Computed values

Mg4Rh2Cu in R-3m, rhombohedral
functional: r²SCAN
convex hull distance ΔE_hull: 93 meV/atom
cohesive energy Ec: 3.37 eV per atom
density of states at the Fermi level: 0.33 per eV per atom
band-structure Sommerfeld coefficient γ_band: 5.39 mJ/(mol K²)
mass per unit volume: 5.23 g cm⁻³

Ta3V3C in Fd-3m, cubic
functional: r²SCAN
convex hull distance ΔE_hull: 22 meV/atom
cohesive energy Ec: 6.85 eV per atom
density of states at the Fermi level: 0.85 per eV per atom
band-structure Sommerfeld coefficient γ_band: 13.93 mJ/(mol K²)
mass per unit volume: 11.79 g cm⁻³
formation energy with SOC: -0.351 eV per atom